Calculated properties

Crystal & Space group & Theory & Result & lab value \\
\hline
Sr2P7Br & P213 & r2SCAN meta-GGA & electron density of states mass 4.4 m_e; effective density of conduction states at 300 K 2.3e+20 per cm³; distance to the next conduction band 0.00 eV; hole mass 4.0 m_e; hole density of states mass 8.5 m_e; effective density of valence states at 300 K 6.2e+20 per cm³ & - \\
rhombohedral francium rubidium cadmium antimonide Fr$_2$Rb$_2$CdSb$_2$ & R$\bar{3}$m & r²SCAN+rVV10 & electron density of states mass 0.24 m_e; effective density of conduction states at 300 K 3e+18 per cm³; distance to the next conduction band 1.41 eV; hole mass 1.3 m_e; hole density of states mass 2.9 m_e; effective density of valence states at 300 K 1.2e+20 per cm³ & - \\
Li2YReN4 & C2 & r2SCAN meta-GGA & electron density of states mass 2.3 m_e; effective density of conduction states at 300 K 8.6e+19 per cm³; distance to the next conduction band 0.23 eV; hole mass 3.1 m_e; hole density of states mass 3.9 m_e; effective density of valence states at 300 K 1.9e+20 per cm³ & - \\
K2TaNbO6 & P4mm & r2SCAN meta-GGA & electron density of states mass 0.95 m_e; effective density of conduction states at 300 K 2.3e+19 per cm³; distance to the next conduction band 0.32 eV; hole mass 1.7 m_e; hole density of states mass 3.7 m_e; effective density of valence states at 300 K 1.8e+20 per cm³ & - \\
C6H16F2N4O2 & P1 & r²SCAN+rVV10 & electron density of states mass 15 m_e; effective density of conduction states at 300 K 1.4e+21 per cm³; distance to the next conduction band 0.13 eV; hole mass 43 m_e; hole density of states mass 17 m_e; effective density of valence states at 300 K 1.8e+21 per cm³ & - \\
rhombohedral calcium yttrium neptunium oxide Ca$_2$YNpO$_6$ & R3 & r2SCAN meta-GGA & electron density of states mass 9.5 m_e; effective density of conduction states at 300 K 7.3e+20 per cm³; distance to the next conduction band of its spin 0.01 eV; distance to the conduction bottom of the other spin 0.50 eV; hole mass 36 m_e; hole density of states mass 16 m_e & - \\
monoclinic C$_{13}$H$_{11}$Cl$_2$N$_3$O$_3$ & P2$_1$ & r²SCAN+rVV10 & electron density of states mass 8.4 m_e; effective density of conduction states at 300 K 6.1e+20 per cm³; distance to the next conduction band 0.00 eV; hole mass 5.5 m_e; hole density of states mass 7.8 m_e; effective density of valence states at 300 K 5.5e+20 per cm³ & - \\
rhombohedral strontium calcium tin sulfide Sr$_3$Ca$_3$SnS$_8$ & R$\bar{3}$m & r²SCAN+rVV10 & electron density of states mass 0.37 m_e; effective density of conduction states at 300 K 5.7e+18 per cm³; distance to the next conduction band 1.76 eV; hole mass 1.2 m_e; hole density of states mass 2.0 m_e; effective density of valence states at 300 K 7.1e+19 per cm³ & - \\
orthorhombic NaK$_5$O$_2$Cl$_2$ & Amm2 & r²SCAN+rVV10 & electron density of states mass 0.43 m_e; effective density of conduction states at 300 K 7.1e+18 per cm³; distance to the next conduction band 1.84 eV; hole mass 2.2 m_e; hole density of states mass 7.4 m_e; effective density of valence states at 300 K 5.1e+20 per cm³ & - \\
Th2CBr3 & C2/m & r²SCAN+rVV10 & electron density of states mass 2.2 m_e; effective density of conduction states at 300 K 8.2e+19 per cm³; distance to the next conduction band 0.35 eV; hole mass 1.7 m_e; hole density of states mass 6.1 m_e; effective density of valence states at 300 K 3.8e+20 per cm³ & - \\
orthorhombic rubidium copper arsenide Rb$_2$CuAs & Cmcm & r²SCAN+rVV10 & electron density of states mass 0.57 m_e; effective density of conduction states at 300 K 1.1e+19 per cm³; distance to the next conduction band 0.02 eV; hole mass 3.2 m_e; hole density of states mass 2.9 m_e; effective density of valence states at 300 K 1.2e+20 per cm³ & - \\
hexagonal ordered InTe$_{0.5}$Se$_{0.5}$ & P$\bar{6}$m2 & r²SCAN+rVV10 & electron density of states mass 0.11 m_e; effective density of conduction states at 300 K 8.7e+17 per cm³; distance to the next conduction band 1.23 eV; hole mass 0.24 m_e; hole density of states mass 0.55 m_e; effective density of valence states at 300 K 1e+19 per cm³ & - \\
triclinic C$_6$H$_8$ClNO$_2$ & P$\bar{1}$ & r²SCAN+rVV10 & electron density of states mass 7.3 m_e; effective density of conduction states at 300 K 5e+20 per cm³; distance to the next conduction band 0.05 eV; hole mass 2.6 m_e; hole density of states mass 3.0 m_e; effective density of valence states at 300 K 1.3e+20 per cm³ & - \\
orthorhombic barium copper fluoride BaCu$_3$F$_9$ & Amm2 & r2SCAN meta-GGA & electron density of states mass 6.9 m_e; effective density of conduction states at 300 K 4.5e+20 per cm³; distance to the next conduction band of its spin 0.08 eV; hole mass 2.4 m_e; hole density of states mass 4.9 m_e; effective density of valence states at 300 K 2.7e+20 per cm³ & - \\
triclinic copper vanadium oxide CuV$_6$O$_{15}$ & P1 & r²SCAN+U & electron density of states mass 8.0 m_e; effective density of conduction states at 300 K 5.6e+20 per cm³; distance to the next conduction band of its spin 0.34 eV; distance to the conduction bottom of the other spin 0.02 eV; hole mass 43 m_e; hole density of states mass 11 m_e & - \\
monoclinic thallium cobalt zirconium selenide TlCoZrSe$_3$ & P2$_1$/m & r²SCAN+rVV10 & electron density of states mass 1.2 m_e; effective density of conduction states at 300 K 3.3e+19 per cm³; distance to the next conduction band of its spin 0.01 eV; hole mass 3.0 m_e; hole density of states mass 5.4 m_e; effective density of valence states at 300 K 3.2e+20 per cm³ & - \\
CaCu4S3 & Cmcm & r2SCAN meta-GGA & electron density of states mass 0.36 m_e; effective density of conduction states at 300 K 5.4e+18 per cm³; distance to the next conduction band 1.24 eV; hole mass 0.59 m_e; hole density of states mass 1.0 m_e; effective density of valence states at 300 K 2.7e+19 per cm³ & - \\
C10H8Cl2N2S2Si & P-1 & r²SCAN+rVV10 & electron density of states mass 5.9 m_e; effective density of conduction states at 300 K 3.6e+20 per cm³; distance to the next conduction band 0.10 eV; hole mass 3.3 m_e; hole density of states mass 6.0 m_e; effective density of valence states at 300 K 3.7e+20 per cm³ & - \\
Bi3TaO7 & P-1 & r2SCAN meta-GGA & electron density of states mass 3.0 m_e; effective density of conduction states at 300 K 1.3e+20 per cm³; distance to the next conduction band 0.30 eV; hole mass 1.2 m_e; hole density of states mass 1.4 m_e; effective density of valence states at 300 K 4.2e+19 per cm³ & - \\
hexagonal diamond silicon & - & r2SCAN meta-GGA & electron density of states mass 1.1 m_e; effective density of conduction states at 300 K 2.7e+19 per cm³; distance to the next conduction band 1.22 eV; hole mass 0.40 m_e; hole density of states mass 0.64 m_e; effective density of valence states at 300 K 1.3e+19 per cm³ & Si (Fd-3m): hole mass 0.49 m_e (300 K) \\
tetragonal nickel cobalt chromium oxide NiCoCrO$_4$ & P4$_1$22 & r²SCAN+U & electron density of states mass 4.7 m_e; effective density of conduction states at 300 K 2.5e+20 per cm³; distance to the next conduction band of its spin 0.00 eV; distance to the conduction bottom of the other spin 2.67 eV; hole mass 2.4 m_e; hole density of states mass 1.5 m_e & - \\
CaPbMn2F8 & Cmmm & r²SCAN+U & electron density of states mass 1.8 m_e; effective density of conduction states at 300 K 6e+19 per cm³; distance to the next conduction band of its spin 0.03 eV; hole mass 16 m_e; hole density of states mass 14 m_e; effective density of valence states at 300 K 1.3e+21 per cm³ & - \\
trigonal gadolinium thulium copper oxide GdTmCu$_2$O$_4$ & P$\bar{3}$m1 & r2SCAN meta-GGA & electron density of states mass 1.9 m_e; effective density of conduction states at 300 K 6.5e+19 per cm³; distance to the next conduction band of its spin 0.05 eV; hole mass 3.7 m_e; hole density of states mass 14 m_e; effective density of valence states at 300 K 1.3e+21 per cm³ & - \\
CmSbO4 & P21/c & r2SCAN meta-GGA & electron density of states mass 0.44 m_e; effective density of conduction states at 300 K 7.3e+18 per cm³; distance to the next conduction band of its spin 1.77 eV; hole mass 19 m_e; hole density of states mass 17 m_e; effective density of valence states at 300 K 1.8e+21 per cm³ & - \\